Formula	Space group	Functional	Remark	Result
NaCrHfTe4	Cm, #8	r2SCAN	-	unit-cell volume (Z = 2) 439.5 Å³
TaAgAl	P4/nmm	r2SCAN	-	unit-cell volume 102.6 Å³; number of atoms in the cell 6
MnFePt6Ni	Fmm2, #42	PBEsol	-	unit-cell volume (36 atoms) 502.5 Å³; volume per atom 13.96 Å³
Cu3Mn3O8	R-3m, #166	r2SCAN+U	-	unit-cell volume (hexagonal axes) 430.9 Å³; number of atoms in the cell 42
rock-salt YS	Fm-3m, #225	PBE	-	unit-cell volume 168.9 Å³; number of atoms in the cell 8
Sr2Ta2O7	C2/m, #12	PBEsol	-	unit-cell volume 389.6 Å³; number of formula units Z 2
Hf2WVO8	C2/m, #12	PBE	-	unit-cell volume 289.1 Å³; number of formula units Z 2; volume per atom 12.05 Å³
Sr2Hf2SiCl5	Immm, #71	PBEsol	-	unit-cell volume (Z = 2) 470.2 Å³
Sr6N2BiP	Fm-3m, #225	r2SCAN	-	unit-cell volume (Z = 4) 1091 Å³
CaAuAs	P6_3/mmc, #194	r2SCAN	-	unit-cell volume 134.6 Å³; number of formula units Z 2
Ta3ZrNb2Sn2	Pmm2, #25	PBE	-	unit-cell volume (8 atoms) 156.4 Å³
AgPt3Cu2Al2	Fmmm	r2SCAN+SOC	-	unit-cell volume (32 atoms) 447.9 Å³
fluorite CdF2	Fm-3m	PBEsol	-	unit-cell volume 158.0 Å³; number of formula units Z 4
Fe2Cu2InAl	P-6m2, #187	PET-OMat-S (machine-learned potential)	-	unit-cell volume 83.67 Å³; number of atoms in the cell 6
cubic perovskite BaGeO3	Pm-3m	rigid-ion Morse (force field)	-	unit-cell volume 60.04 Å³; number of atoms in the cell 5
Ta2NbSb	P42/mmc	r2SCAN	-	unit-cell volume (Z = 2) 146.6 Å³; volume per atom 18.33 Å³
SiC	P-6m2, #187	r2SCAN+D3(BJ)	-	unit-cell volume (2 atoms) 17.85 Å³
ordered ZnS0.25Se0.75	P-43m, #215	PBEsol	-	unit-cell volume 172.6 Å³; number of atoms in the cell 8
LaGa2N3	P-3m1	PBE	-	unit-cell volume 76.27 Å³; number of formula units Z 1
Cd5SeTe4	R3m, #160	PBEsol	-	unit-cell volume (hexagonal axes) 989.4 Å³; number of formula units Z 3
CrZrSe4	P3m1	r2SCAN+rVV10	-	unit-cell volume (Z = 1) 141.2 Å³
LiB3N3I	P3, #143	rev-vdW-DF2	-	unit-cell volume 119.0 Å³; number of formula units Z 1
Ag15BiAl16Te8S24	P1	r2SCANh	-	unit-cell volume (Z = 1) 1508 Å³
fcc Ba	-	PET-MAD-S 1.6 (machine-learned potential)	-	unit-cell volume 261.3 Å³; number of atoms in the cell 4
KRbAgRhF6	F-43m, #216	r2SCAN+D3(BJ)	-	unit-cell volume (40 atoms) 636.1 Å³
FePd15Cu4	P4/mmm, #123	r2SCAN	-	unit-cell volume (20 atoms) 283.8 Å³
KCdFeF6	Imma, #74	PBE+U	-	unit-cell volume 616.0 Å³; number of formula units Z 4
Sc3MoO7	C222_1, #20	r2SCAN+U	-	unit-cell volume 501.6 Å³; number of formula units Z 4; volume per atom 11.40 Å³
KCuTe	Cmcm	HSE06	doubtful: the cell isn't fully relaxed	unit-cell volume (12 atoms) 524.9 Å³; volume per atom 43.74 Å³
Zr2ScB6	R-3m, #166	PBEsol	-	unit-cell volume (hexagonal axes, Z = 3) 270.2 Å³
HfSn3O8	Immm	PBE	-	unit-cell volume (Z = 2) 304.5 Å³
Cs2PdO2	Immm, #71	PBEsol	-	unit-cell volume (10 atoms) 196.1 Å³; volume per atom 19.61 Å³